Calculations on ZrTa3V8 (space group No. 156) with DFT (r2SCAN) yield an imaginary part of the interband dielectric function at 3 eV of 20 and an imaginary part of the interband dielectric function at 5 eV of 13. Calculations on YMn3Ni2 (space group No. 65) with DFT (r2SCAN) yield an imaginary part of the interband dielectric function at 3 eV of 14 and an imaginary part of the interband dielectric function at 5 eV of 7.2. Calculations on SrMgZn2In2 (space group No. 164) with DFT (r2SCAN) yield an imaginary part of the interband dielectric function at 0.5 eV of 46, an imaginary part of the interband dielectric function at 0.75 eV of 29, an imaginary part of the interband dielectric function at 1 eV of 20, an imaginary part of the interband dielectric function at 1.25 eV of 17, an imaginary part of the interband dielectric function at 1.5 eV of 41 and an imaginary part of the interband dielectric function at 2 eV of 30. Calculations on Ca2AgZn4Al3 (space group No. 115) with DFT (r2SCAN) yield an imaginary part of the interband dielectric function at 3 eV of 12 and an imaginary part of the interband dielectric function at 5 eV of 4.8. Calculations on Zr3NbRh2 (space group No. 123) with DFT (r2SCAN) yield an imaginary part of the interband dielectric function at 0.5 eV of 88, an imaginary part of the interband dielectric function at 0.75 eV of 64, an imaginary part of the interband dielectric function at 1 eV of 53, an imaginary part of the interband dielectric function at 1.25 eV of 40, an imaginary part of the interband dielectric function at 1.5 eV of 30 and an imaginary part of the interband dielectric function at 2 eV of 20. With DFT (r2SCAN), we obtain for V4Mo3Ru (space group No. 123) an imaginary part of the interband dielectric function at 0.5 eV of 88, an imaginary part of the interband dielectric function at 0.75 eV of 45, an imaginary part of the interband dielectric function at 1 eV of 47, an imaginary part of the interband dielectric function at 1.25 eV of 42, an imaginary part of the interband dielectric function at 1.5 eV of 33 and an imaginary part of the interband dielectric function at 2 eV of 32. Calculations on LiTlTeSe3 (space group No. 63) with r2SCAN+rVV10 yield an imaginary part of the interband dielectric function at 0.5 eV of 16, an imaginary part of the interband dielectric function at 0.75 eV of 8.8, an imaginary part of the interband dielectric function at 1 eV of 7.7, an imaginary part of the interband dielectric function at 1.25 eV of 11, an imaginary part of the interband dielectric function at 1.5 eV of 14 and an imaginary part of the interband dielectric function at 2 eV of 24. Calculations on BaPtZn3 (space group No. 63) with DFT (r2SCAN) yield an imaginary part of the interband dielectric function at 0.5 eV of 59, an imaginary part of the interband dielectric function at 0.75 eV of 49, an imaginary part of the interband dielectric function at 1 eV of 36, an imaginary part of the interband dielectric function at 1.25 eV of 24, an imaginary part of the interband dielectric function at 1.5 eV of 20 and an imaginary part of the interband dielectric function at 2 eV of 11. Calculations on 312 MAX phase Hf3SnC2 with DFT (r2SCAN) yield an imaginary part of the interband dielectric function at 0.5 eV of 27, an imaginary part of the interband dielectric function at 0.75 eV of 27, an imaginary part of the interband dielectric function at 1 eV of 22, an imaginary part of the interband dielectric function at 1.25 eV of 21, an imaginary part of the interband dielectric function at 1.5 eV of 23 and an imaginary part of the interband dielectric function at 2 eV of 19. Calculations on ZrNb2Ru (space group No. 71) with DFT (r2SCAN) yield an imaginary part of the interband dielectric function at 0.5 eV of 32, an imaginary part of the interband dielectric function at 0.75 eV of 24, an imaginary part of the interband dielectric function at 1 eV of 34, an imaginary part of the interband dielectric function at 1.25 eV of 41, an imaginary part of the interband dielectric function at 1.5 eV of 42 and an imaginary part of the interband dielectric function at 2 eV of 33. Calculations on Nb6AlTe (space group No. 200) with DFT (r2SCAN) yield an imaginary part of the interband dielectric function at 0.5 eV of 78, an imaginary part of the interband dielectric function at 0.75 eV of 67, an imaginary part of the interband dielectric function at 1 eV of 48, an imaginary part of the interband dielectric function at 1.25 eV of 50, an imaginary part of the interband dielectric function at 1.5 eV of 38 and an imaginary part of the interband dielectric function at 2 eV of 27. Calculations on Ba2Pd3ZnSn4 (space group P-4m2) with DFT (r2SCAN) yield an imaginary part of the interband dielectric function at 3 eV of 5.7 and an imaginary part of the interband dielectric function at 5 eV of 6.6. With DFT (r2SCAN), we obtain for PdAg6Au (space group P-6m2) an imaginary part of the interband dielectric function at 0.5 eV of 133, an imaginary part of the interband dielectric function at 0.75 eV of 34, an imaginary part of the interband dielectric function at 1 eV of 12, an imaginary part of the interband dielectric function at 1.25 eV of 6.0, an imaginary part of the interband dielectric function at 1.5 eV of 5.1 and an imaginary part of the interband dielectric function at 2 eV of 7.0. Calculations on CuAu8Ge2 (space group No. 12) with DFT (r2SCAN) yield an imaginary part of the interband dielectric function at 3 eV of 11 and an imaginary part of the interband dielectric function at 5 eV of 5.7. Calculations on YCuAl11 (space group No. 12) with DFT (r2SCAN) yield an imaginary part of the interband dielectric function at 3 eV of 12 and an imaginary part of the interband dielectric function at 5 eV of 3.7. With DFT (r2SCAN), we obtain for VNi15Si4 (space group No. 123) an imaginary part of the interband dielectric function at 3 eV of 12 and an imaginary part of the interband dielectric function at 5 eV of 7.5.